First-principles data

1. Ruddlesden-Popper Al$_{2}$La$_{2}$O$_{7}$Sr, (001) slab: the study of adsorption in HSE06 (starting from r²SCAN's structures) adsorption energy of F by HSE06 0.87 eV